DFT results

Task: estimate the r2SCANh result for Sr16AlRh7Ta8O48 (I4/m, no. 87).
Answer: volume of the conventional unit cell (Z = 2) 1974 Å³